r2SCAN predicts that FeSn5 [I4/mcm] (remark: doubtful: two programs disagree under PBEsol) has a density of 7.400 g/cm³.

r2SCAN+U gives cubic NaMn7O12 a calculated whole band gap of the insulating spin of 3.34 eV.

r2SCAN gives Ce2P3N7 [C2/c] an energy above hull of 0.0 meV/atom, a cohesive energy of 5.53 eV/atom and a density of 5.35 g/cm³.

r2SCAN predicts that Ta14NbSn [Cmmm] has an interband ε2 (0.5 eV) of 109, an interband ε2 (0.75 eV) of 53, an interband ε2 (1 eV) of 40, an interband ε2 (1.25 eV) of 28, an interband ε2 (1.5 eV) of 22 and an interband ε2 (2 eV) of 15.